Simulation summary

When PbMnC<sub>2</sub>O<sub>6</sub> in R-3m is calculated with r2SCAN, the cell volume V (hexagonal axes) is 367.2 Å³ and the number of atoms in the cell is 30.
When the calcium beryllium sulfide CaBeS<sub>2</sub> in I-42d is calculated with HSE06, the cell volume is 302.6 Å³ and the number of formula units Z is 4.
We ran r2SCAN on intermetallic Sc<sub>5</sub>Hf<sub>3</sub> in Amm2 and found that its cell volume is 377.0 Å³, its number of formula units Z is 2 and its volume per atom is 23.56 Å³.
When tricobalt nitride in P6<sub>3</sub>22 is calculated with r²SCAN+rVV10, the cell volume V (Z = 2) is 75.39 Å³.
We ran r2SCAN on intermetallic Ac<sub>2</sub>Pt in Fd-3m and found that its unit-cell volume (Z = 16) is 1901 Å³.
When IrPt in R-3m is calculated with MS-B86bl, the volume of the unit cell (hexagonal axes, Z = 3) is 86.54 Å³.
We ran r²SCAN+rVV10 on the potassium thulium neptunium sulfide K<sub>3</sub>Tm<sub>3</sub>NpS<sub>8</sub> in R-3m and found that its cell volume (hexagonal axes, Z = 3) is 1189 Å³.
When the calcium nickel zinc phosphide Ca<sub>2</sub>Ni<sub>4</sub>ZnP<sub>3</sub> in P-4m2 is calculated with r2SCAN, the conventional cell volume (10 atoms) is 144.8 Å³.
We ran PET-OMat-S (machine-learned potential) on Nb4Ta3Mo2 in P-3m1 and found that its volume of the conventional unit cell (Z = 1) is 158.9 Å³.
When the aluminum oxide Al<sub>6</sub>O in R-3m is calculated with HSE06, the volume of the unit cell (hexagonal axes, Z = 6) is 903.7 Å³.
We ran PBEsol on silicon disulfide in Ibam and found that its cell volume (Z = 12) is 872.4 Å³.
When intermetallic Hf<sub>6</sub>AlGa in P-6m2 is calculated with PBEsol, the volume of the unit cell is 156.2 Å³ and the number of formula units Z is 1.